First-principles data

Compound, Space group, Functional, Result
monoclinic LiAu2Zn2, #12, r2SCAN, cell volume 151.1 Å³; number of formula units Z 2
tetragonal Fe2PtNi5, #123, SevenNet-l3i5 (machine-learned potential), cell volume 94.08 Å³; number of atoms in the cell 8
tetragonal KNbO3, #99, SCAN, cell volume (Z = 1) 65.93 Å³; volume per atom 13.19 Å³
triclinic RbTl2BSe3, #2, r2SCAN+rVV10, cell volume (14 atoms) 400.1 Å³
ZrBrCl, P21/m, rVV10, cell volume 146.1 Å³; number of formula units Z 2
trigonal K2AgF3, #164, SevenNet-0 (machine-learned potential), cell volume 111.0 Å³; number of formula units Z 1
orthorhombic Pb2V2O7, #74, PBE+U, cell volume 566.3 Å³; number of formula units Z 4; volume per atom 12.87 Å³
tetragonal KVNiAs2, #119, PBE, cell volume (10 atoms) 213.9 Å³
Cs2CeI6, Fm-3m, PBE, cell volume (36 atoms) 1828 Å³
cubic ZnS, -, r2SCAN, cell volume (Z = 4) 156.6 Å³; volume per atom 19.57 Å³
orthorhombic Cd2Br3Cl, #42, PBE+D3(BJ), cell volume 774.0 Å³; number of formula units Z 4
tetragonal HfGeO4, #141, r2SCAN, cell volume (24 atoms) 276.5 Å³
monoclinic CsBiSI2, #11, r2SCAN, cell volume 421.5 Å³; number of formula units Z 2
rhombohedral Co3Pt2Fe3, #166, HSE06, "cell volume (hexagonal axes, 24 atoms) 318.9 Å³; volume per atom 13.29 Å³"
rhombohedral NaMnScO3, #160, r2SCAN+U, "cell volume (hexagonal axes, Z = 3) 218.0 Å³; volume per atom 12.11 Å³"
ErZrCo2, Fm-3m, MACE-MPA-0 (machine-learned potential), cell volume 275.2 Å³; number of formula units Z 4; volume per atom 17.20 Å³
orthorhombic Pd2S, #53, r2SCAN+rVV10, cell volume 195.6 Å³; number of formula units Z 4
orthorhombic Al2AsSb, #31, PBE+D4, cell volume 207.0 Å³; number of formula units Z 2; volume per atom 25.88 Å³
tetragonal SmSc2O4Cl, #123, SevenNet-l3i5 (machine-learned potential), cell volume 124.5 Å³; number of atoms in the cell 8
orthorhombic NbWMo2S8, #25, PBE+D3(BJ), cell volume 210.7 Å³; number of formula units Z 1
trigonal CaScAg2Pb2, #164, HSE06, cell volume (Z = 1) 148.2 Å³
δ-Al3Pd2, -, EAM (force field), cell volume (Z = 1) 88.52 Å³; volume per atom 17.70 Å³
SnSi7, P-43m, GFN1-xTB (tight binding), cell volume 183.7 Å³; number of formula units Z 1
orthorhombic CoAuSe2Br4, #43, r2SCAN+rVV10, cell volume 1646 Å³; number of atoms in the cell 64; volume per atom 25.72 Å³
Ti3TaCoAl5, P4mm, r2SCAN, cell volume (10 atoms) 151.7 Å³; volume per atom 15.17 Å³
orthorhombic C, #71, r2SCAN+rVV10, cell volume (120 atoms) 1230 Å³
monoclinic CaNdMgTaO6, #7, HSE06, cell volume 242.8 Å³; number of atoms in the cell 20; volume per atom 12.14 Å³
CaPo, Fm-3m, PET-MAD-S 1.6 (machine-learned potential), cell volume 276.5 Å³; number of atoms in the cell 8; volume per atom 34.56 Å³
monoclinic C5H5I3GaN, #14, PET-MAD-S 1.6+D3(BJ) (machine-learned potential), cell volume (60 atoms) 1129 Å³
rhombohedral CaBiSeS, #160, WC, cell volume (hexagonal axes) 312.1 Å³; number of atoms in the cell 12
Mn2SbO6, P42/mnm, r2SCAN, cell volume 187.2 Å³; number of formula units Z 2
Nb4GeC3, P63/mmc, r2SCAN, cell volume (16 atoms) 204.9 Å³; volume per atom 12.81 Å³